Computed values

When Fe3AlSi2 (P6/mmm) is calculated with DFT (r2SCAN), the unit-cell volume (6 atoms) is 80.76 Å³.
When TiCu6Al6 (Immm) is calculated with DFT (r2SCAN), the unit-cell volume (Z = 2) is 351.8 Å³.
We ran DFT (LDA) on AlN (P42/mnm) and found that its volume of the unit cell is 85.40 Å³ and its number of atoms in the cell is 8.
We ran DFT (r2SCAN) on ScAlCO (R-3m) and found that its conventional cell volume (hexagonal axes, Z = 6) is 279.5 Å³.
When Hf3AuN (Pm-3m) is calculated with hybrid DFT (HSE06), the volume of the conventional unit cell (Z = 1) is 84.64 Å³ and the volume per atom is 16.93 Å³.
We ran PBE+D3 on Cd2Zn2S3Te (P3m1) and found that its unit cell volume (8 atoms) is 196.4 Å³.
We ran DFT (PBEsol) on MnAu2 (I4/mmm) and found that its unit cell volume is 96.03 Å³ and its number of formula units Z is 2.
When YCuNiGe2 (I-4m2) is calculated with DFT (PBEsol), the volume of the conventional unit cell (10 atoms) is 159.5 Å³.
When Zr6ZnSn2 (P-62m) is calculated with DFT (r2SCAN), the unit cell volume (Z = 1) is 199.6 Å³.
We ran WC on RbCdF3 (Pm-3m) and found that its volume of the conventional unit cell (Z = 1) is 85.97 Å³.
We ran DFT (r2SCAN) on CrPd5PtTe2 (I4mm) and found that its unit-cell volume (18 atoms) is 328.5 Å³ and its volume per atom is 18.25 Å³.
We ran DFT (r2SCAN) on W2AlGeSi2 (P4mm) and found that its unit-cell volume is 85.08 Å³ and its number of formula units Z is 1.
We ran r²SCAN+rVV10 on BaVTe3 (Cmc21) and found that its cell volume is 617.4 Å³ and its number of atoms in the cell is 20.
We ran MACE-MPA-0 (machine-learned potential) on TiCoCu2 (P4/mmm) and found that its cell volume V (4 atoms) is 49.69 Å³.
When Cd2MgS2Se (Imm2) is calculated with PET-MAD-S 1.6 (machine-learned potential), the cell volume (Z = 2) is 306.2 Å³.
We ran DFT (r2SCAN) on Er2Rh3Ge (R-3m) and found that its volume of the unit cell (hexagonal axes) is 310.5 Å³, its number of atoms in the cell is 18 and its volume per atom is 17.25 Å³.
We ran PW91 on NbWGeSi3 (Amm2) and found that its unit cell volume is 177.1 Å³ and its number of atoms in the cell is 12.
When RuAg7 (I4/mmm) is calculated with DFT (PBEsol), the volume of the unit cell (16 atoms) is 259.8 Å³ and the volume per atom is 16.24 Å³.
We ran DFT (r2SCAN) on RaPdCl6 (R-3m) and found that its unit cell volume (hexagonal axes) is 634.6 Å³ and its number of formula units Z is 3.
We ran DFT (PBEsol) on BaBeGe (P63/mmc) and found that its conventional cell volume is 143.3 Å³ and its number of atoms in the cell is 6.
When Pd7Au3 (C2/m) is calculated with DFT (r2SCAN), the volume of the conventional unit cell (20 atoms) is 314.6 Å³ and the volume per atom is 15.73 Å³.
We ran DFT (PBEsol) on Mg4Zn3O7 (R3m) and found that its cell volume (hexagonal axes) is 399.6 Å³, its number of atoms in the cell is 42 and its volume per atom is 9.515 Å³.
We ran DFT (r2SCAN) on Sc16Ge7Si6 (P2/m) and found that its cell volume is 575.7 Å³ and its number of atoms in the cell is 29.
We ran PET-OMat-S (machine-learned potential) on Cs2Se (Fm-3m) and found that its unit cell volume (12 atoms) is 618.5 Å³.